{"compound": "hexagonal ThAu2", "space_group": "P6/mmm", "method": "r2SCAN meta-GGA", "bare Drude plasma energy [eV]": 4.60, "minimum unscreened plasma energy over polarizations [eV]": 4.47, "energy of the lowest-lying plasmon [eV]": 12.82, "plasmonic quality factor −ε1/ε2 at 633 nm": 0.47, "solar absorptance αs (opaque) [%]": 39, "VLT (10 nm film) [%]": 32}
{"compound": "tetragonal SrZrPt", "space_group": "P4/nmm", "method": "r2SCAN meta-GGA", "bare Drude plasma energy [eV]": 3.55, "minimum unscreened plasma energy over polarizations [eV]": 1.35, "energy of the lowest-lying plasmon [eV]": 11.07, "plasmonic quality factor −ε1/ε2 at 633 nm": 0.04, "solar absorptance αs (opaque) [%]": 54, "VLT (10 nm film) [%]": 40}
{"compound": "La2NiAu3Ge4", "space_group": "P-4m2", "method": "r2SCAN meta-GGA", "bare Drude plasma energy [eV]": 4.26, "minimum unscreened plasma energy over polarizations [eV]": 3.46, "energy of the lowest-lying plasmon [eV]": 13.29, "plasmonic quality factor −ε1/ε2 at 633 nm": 0.06, "solar absorptance αs (opaque) [%]": 42, "VLT (10 nm film) [%]": 27}
{"compound": "trigonal Ag3In2SbSe6", "space_group": "P-3m1", "method": "r2SCAN meta-GGA", "bare Drude plasma energy [eV]": 1.73, "minimum unscreened plasma energy over polarizations [eV]": 0.86, "energy of the lowest-lying plasmon [eV]": 15.19, "interband transition threshold [eV]": 0.38, "solar absorptance αs (opaque) [%]": 57, "VLT (10 nm film) [%]": 30}